According to r2SCAN+rVV10, the (11-20) surface of CdAlSbTe (R3m) has a surface semilocal electron affinity of 3.69 eV and a surface semilocal ionisation energy of 5.19 eV.